compound, space group, theory, remark, result
Ge6 Nb2 Ta1, No. 21, DFT (r2SCAN), -, cell volume V (Z = 2) 289.8 Å³
In1 Pb4 Pd1 Y2, No. 123, PET-OMAD-S (machine-learned potential), -, unit cell volume (Z = 1) 197.6 Å³
Al1 O3 Sn1, No. 162, DFT (r2SCAN), -, unit-cell volume 138.1 Å³; number of formula units Z 2
Ga1 Ir2 Sn1 Sr2, No. 99, DFT (LDA), -, unit cell volume 138.9 Å³; number of atoms in the cell 6
wurtzite GaP, -, r²SCANh, -, volume of the unit cell 80.84 Å³; number of atoms in the cell 4
Al1 Cl8 Sb1, No. 63, r²SCAN+D4, -, volume of the conventional unit cell (Z = 4) 1131 Å³; volume per atom 28.28 Å³
PdInSb4, P4/mmm, TM, -, volume of the unit cell 159.5 Å³; number of atoms in the cell 6
Ba4 O12 Te1 Zr3, No. 229, DFT (r2SCAN), -, volume of the unit cell (Z = 2) 606.8 Å³
Al1 Au1 Mn1 Ru1, No. 216, DFT (PBEsol), -, volume of the unit cell (Z = 4) 227.6 Å³; volume per atom 14.22 Å³
CaFe2O4-type NaRu2O4, -, DFT (r2SCAN), -, volume of the conventional unit cell 297.4 Å³; number of formula units Z 4
As2 Ca1 Cs2 Zn1, No. 115, PET-OMat-S (machine-learned potential), -, cell volume 200.9 Å³; number of atoms in the cell 6; volume per atom 33.48 Å³
rock-salt SnS, Fm-3m, SevenNet-0 (machine-learned potential), -, volume of the conventional unit cell 200.2 Å³; number of formula units Z 4
Ca1 La1 N1, No. 129, DFT (r2SCAN), -, conventional cell volume (6 atoms) 149.5 Å³
Heusler MnFe2Al, -, SevenNet-l3i5 (machine-learned potential), not the ground state, volume of the unit cell 183.4 Å³; number of formula units Z 4
Sb, Fm-3m, DFT (PBE), -, unit-cell volume 109.7 Å³; number of atoms in the cell 4
Al1 C1 Mo1 Nb1, No. 187, DFT (PBEsol), -, unit cell volume (Z = 2) 109.5 Å³